Simulation summary

Compound, Symmetry, Case, Method, Result
In7Zn5, Pmm2, -, DFT-PBEsol, volume per atom 20.9 Å3/atom
MgSn2O5, Cmcm, -, r2SCANh, calculated band gap 3.54 eV
Bi2(SeO3)2(SeO4), C2/c, -, DFT-r2SCAN, electron–LO-phonon coupling constant αe 4.70; Eb (electron polaron) 219 meV; averaged LO-phonon energy ELO 42 meV
Sr2Mn2Si2C, C2/m, -, DFT-r2SCAN, incompressibility 64 GPa
TiNb14Cr, Cmmm, -, DFT-r2SCAN, Vzz at the Ti nucleus 1.61 ×10²¹ V/m²; Ti-site field-gradient asymmetry parameter 0.53; Ti NQCC (absolute value) 9.59 MHz; highest ν_NQR(Ti) 2.00 MHz; Vzz at the Cr nucleus -0.40 ×10²¹ V/m²; Cr-site field-gradient asymmetry parameter 0.56
Co5(TeO3)4Br2, C2/c, -, r2SCAN+U+rVV10, "m*_DOS,h 4.4 m0; VB effective density of states at 300 K 2.3e+20 per cm³; energy offset ΔE to the next same-spin valence band 0.03 eV"
RbKTe5, Cm, -, DFT-r2SCAN, volume per atom 39.2 Å3/atom
rock-salt lanthanum monosulfide, -, "neutral sulfur vacancy (V(S)), calculated in a cell of 32 atoms", DFT-PBEsol, density of electronic states g(E) within roughly 0.4 eV on either side of the Fermi level 0.601 states/eV per atom
CaPtO3, Pnma, -, DFT-r2SCAN, valence-band separation Ev1 − Ev2 0.00 eV
Rb2Mg3F8, C2/m, -, r2SCAN + spin-orbit coupling, magnitude of the valence-band spin splitting 0.00 meV; valence-band spin-splitting constant 0.00 eV Å; spin-orbit-induced spin splitting in the conduction band 0.00 meV; conduction-band spin-splitting coefficient α 0.00 eV Å
TiNbCo2, P4/mmm, -, DFT-r2SCAN, Ti 3d projected DOS at the Fermi level (states/eV per Ti atom) 0.82; Nb 4d projected DOS at the Fermi level (states/eV per Nb atom) 0.95; Co 3d projected DOS at the Fermi level (states/eV per Co atom) 0.27
La6Co3Ga, P21/m, -, DFT-r2SCAN, net magnetization 0.00 μ_B/atom
Y3RuPd2, P4/mmm, "(100) facet, terminated by a half layer of Y over RuPd2", DFT-r2SCAN, mean of the two principal surface stresses (tension positive) 1.0 N/m
CdZn2BeTe4, Pmc2_1, -, r2SCAN+rVV10, mass per unit volume 5.65 g cm⁻³; decomposition energy (negative if stable) 10 meV/atom; cohesive energy (E_coh) 2.81 eV atom⁻¹
Li2HPS4, P1, -, B3LYP, calculated lowest direct band-gap energy E_dir 4.140 eV
ZrNi3(10-10)/cubic TaN(100), -, -, r2SCAN+rVV10, separation work 3.23 J m-2; shortest nearest-neighbor distance across the interface 1.97 Å; contact potential difference Φ(film) − Φ(substrate) 1.73 eV